Simulation summary

AuAgZr (Imm2) by r²SCAN => ⟨ε2^inter⟩ (800–2500 nm) 20
Ga2Cu7Ca3 (R-3m) by r²SCAN => ⟨ε2^inter⟩ (800–2500 nm) 55